Calculated properties

Formula; Symmetry; Case; Theory; Result
Al2CaO4-II; -; temperature: 300; Boltzmann equation in r2SCAN; "average relative linewidth ⟨Γ/ω⟩ at 300 K from the r2SCAN phonon Boltzmann equation 2.07 %; r2SCAN BTE coherent share of κ_lat at 300 K 29.81 %"
Br2C3Li6; P21/c; temperature: 300; Boltzmann equation in r2SCAN; average relative linewidth ⟨Γ/ω⟩ at 300 K from the r2SCAN phonon Boltzmann equation 9.07 %
magnesium vanadium sulfide (Mg3VS4); I4/mmm; temperature: 300, grain: 20; Boltzmann equation in r2SCAN+rVV10; "average relative linewidth ⟨Γ/ω⟩ at 300 K from the r2SCAN phonon Boltzmann equation 1.00 %; r2SCAN BTE coherent share of κ_lat at 300 K 2.29 %"
thallium indium gallium telluride (Tl2InGaTe4); C2/c; -; Boltzmann equation in r2SCAN+rVV10; average relative linewidth ⟨Γ/ω⟩ at 300 K from the r2SCAN phonon Boltzmann equation 13.99 %
lanthanum copper chloride (La3CuCl3); Pm-3m; -; Boltzmann equation in r2SCAN+rVV10; average relative linewidth ⟨Γ/ω⟩ at 300 K from the r2SCAN phonon Boltzmann equation 15.18 %